vdW-DF-cx gives SmAlO3 [Pnma, No. 62] a volume of the unit cell (Z = 4) of 209.2 Å³.
DFT-r2SCAN predicts that La2O3 [Pnma] has a unit cell volume of 315.8 Å³ and a number of formula units Z of 4.
GFN1-xTB (tight binding) gives Ga2Al2NP3 [Pm, No. 6] a cell volume (16 atoms) of 309.2 Å³.
r2SCAN+rVV10 predicts that Ba2AuBi [Fm-3m, No. 225] has a unit cell volume (Z = 4) of 567.4 Å³.
r2SCAN+U gives Y2Mn2O7 [Fd-3m, No. 227] a volume of the unit cell of 974.2 Å³ and a number of atoms in the cell of 88.
rVV10 gives LuAg2 [I4/mmm, No. 139] a cell volume V (6 atoms) of 125.3 Å³.
DFT-r2SCAN predicts that ThScSi [P4/nmm, No. 129] has a volume of the unit cell of 143.9 Å³ and a number of atoms in the cell of 6.
DFT-HSE06 predicts that TiCuAl5 [P4/mmm] has a conventional cell volume of 110.6 Å³ and a number of atoms in the cell of 7.
PET-OMat-S (machine-learned potential) gives AgGa2S4 [I4/mmm, No. 139] a volume of the unit cell of 312.6 Å³ and a number of atoms in the cell of 14.
PBEsol+D3(BJ) gives MgBe2Zn2Te5 [R3m, No. 160] a cell volume V (hexagonal axes, 30 atoms) of 767.7 Å³.
DFT-HSE06 gives TiGeMoO6 [P-1] a unit cell volume of 363.6 Å³ and a number of atoms in the cell of 36.
SOGGA11 gives Au3Zn [P4/mmm, No. 123] a volume of the unit cell of 67.04 Å³, a number of formula units Z of 1 and a volume per atom of 16.76 Å³.
SCAN predicts that high-temperature cubic Ni3Sn has a unit cell volume (16 atoms) of 199.7 Å³.
DFT-HSE06 predicts that Sc2SeP [P63/mmc, No. 194] has a unit cell volume of 155.7 Å³ and a number of atoms in the cell of 8.
DFT (LDA) gives V3Pd2 [I4/mmm, No. 139] a volume of the unit cell (10 atoms) of 132.7 Å³ and a volume per atom of 13.27 Å³.
DFT-r2SCAN predicts that MnIrGa [P-62m, No. 189] has a unit cell volume of 130.7 Å³, a number of formula units Z of 3 and a volume per atom of 14.52 Å³.